monoclinic intermetallic Cu10In7 (No. 12) / DFT (r2SCAN) / distance to the convex hull: 0.0 meV per atom / cohesive energy Ec: 3.33 eV atom⁻¹ / DOS(EF): 0.22 per eV per atom / γ_band: 8.7 mJ/(mol K²) / density: 8.73 g cm⁻³
cubic intermetallic Ir7Zn (No. 225) / DFT (r2SCAN) / distance to the convex hull: 16 meV per atom / cohesive energy Ec: 6.46 eV atom⁻¹ / DOS(EF): 0.75 per eV per atom / γ_band: 14.24 mJ/(mol K²) / density: 20.74 g cm⁻³ / formation energy E_f calculated with spin–orbit coupling (SOC): -0.055 eV atom⁻¹
orthorhombic intermetallic YNi2Sn (No. 51) / DFT (r2SCAN) / distance to the convex hull: 38 meV per atom / cohesive energy Ec: 4.68 eV atom⁻¹ / DOS(EF): 0.59 per eV per atom / γ_band: 5.52 mJ/(mol K²) / density: 7.56 g cm⁻³ / formation energy E_f calculated with spin–orbit coupling (SOC): -0.505 eV atom⁻¹
tetragonal TiRu2NiAlSi (No. 107) / PBEsol+DMFT / Sommerfeld constant: 4.506 mJ/(mol K²)
rhombohedral GeSbTe3 (No. 148) / r2SCAN+rVV10 / S_vib(50 K): 47.0 J/(mol K) / S_vib(100 K): 105.5 J/(mol K) / S_vib(200 K): 181.5 J/(mol K) / S_vib(298 K): 229.0 J/(mol K) / S_vib(600 K): 314.5 J/(mol K) / S_vib(1000 K): 378.0 J/(mol K)
inverse Heusler Fe2CoGe / DFT (r2SCAN) / molar heat capacity at constant volume at 50 K: 15.2 J/(mol K) / molar heat capacity at constant volume at 100 K: 50.8 J/(mol K) / molar heat capacity at constant volume at 200 K: 82.4 J/(mol K) / molar heat capacity at constant volume at 298 K: 91.2 J/(mol K) / molar heat capacity at constant volume at 600 K: 97.6 J/(mol K) / molar heat capacity at constant volume at 1000 K: 98.8 J/(mol K)
monoclinic Sn8Sb4Te3 (No. 12) / r2SCAN+rVV10 / distance to the convex hull: 95 meV per atom / cohesive energy Ec: 3.12 eV atom⁻¹ / DOS(EF): 0.46 per eV per atom / γ_band: 16.1 mJ/(mol K²) / density: 6.43 g cm⁻³ / formation energy E_f calculated with spin–orbit coupling (SOC): -0.020 eV atom⁻¹
monoclinic CdGeAsP (No. 9) / DFT (r2SCAN) / S_vib(50 K): 18.8 J/(mol K) / S_vib(100 K): 48.8 J/(mol K) / S_vib(200 K): 98.4 J/(mol K) / S_vib(298 K): 133.6 J/(mol K) / S_vib(600 K): 200.0 J/(mol K) / S_vib(1000 K): 250.4 J/(mol K)
cubic intermetallic NbCo2 (No. 227) / PBEsol+DMFT / Sommerfeld constant: 13.794 mJ/(mol K²) [observed: Sommerfeld coefficient = 18.9 mJ/(mol K²) (MgCu2 type)]
tetragonal Ti3C2N (No. 139) / DFT (PBEsol) / lowest ω_opt(Γ) (< 0 if imaginary): 257.5 cm⁻¹ / isotropically averaged linear thermal expansion coefficient (TEC) at room temperature: 5.904 10⁻⁶/K / thermodynamic Grüneisen parameter γth at room temperature: 1.649 / Cp at room temperature: 105.78 J/(mol K) / third-law entropy at 298.15 K: 79.02 J/(mol K)
orthorhombic intermetallic Sr2Pd5Cu5 (No. 47) / DFT (r2SCAN) / distance to the convex hull: 0.0 meV per atom / cohesive energy Ec: 4.00 eV atom⁻¹ / DOS(EF): 0.24 per eV per atom / γ_band: 6.8 mJ/(mol K²) / density: 8.31 g cm⁻³
NaCl-type SrSe / r2SCAN+rVV10 / molar heat capacity at constant volume at 50 K: 21.0 J/(mol K) / molar heat capacity at constant volume at 100 K: 38.8 J/(mol K) / molar heat capacity at constant volume at 200 K: 46.6 J/(mol K) / molar heat capacity at constant volume at 298 K: 48.4 J/(mol K) / molar heat capacity at constant volume at 600 K: 49.6 J/(mol K) / molar heat capacity at constant volume at 1000 K: 49.8 J/(mol K)
HfPdCu (I4mm) / DFT (r2SCAN) / distance to the convex hull: 0.0 meV per atom / cohesive energy Ec: 5.33 eV atom⁻¹ / DOS(EF): 0.36 per eV per atom / γ_band: 2.55 mJ/(mol K²) / density: 12.13 g cm⁻³ / formation energy E_f calculated with spin–orbit coupling (SOC): -0.544 eV atom⁻¹
rhombohedral magnesium manganese oxide (MgMnO2) (No. 166) / r2SCAN+U / S_vib(50 K): 2.0 J/(mol K) / S_vib(100 K): 12.4 J/(mol K) / S_vib(200 K): 44.0 J/(mol K) / S_vib(298 K): 72.8 J/(mol K) / S_vib(600 K): 134.4 J/(mol K) / S_vib(1000 K): 183.6 J/(mol K)
hexagonal intermetallic LaNi4Al6 (No. 187) / DFT (r2SCAN) / distance to the convex hull: 65 meV per atom / cohesive energy Ec: 4.60 eV atom⁻¹ / DOS(EF): 0.49 per eV per atom / γ_band: 12.8 mJ/(mol K²) / density: 5.39 g cm⁻³
cubic chromium germanide (Cr3Ge) (No. 225) / PBEsol+DMFT / Sommerfeld constant: 15.996 mJ/(mol K²)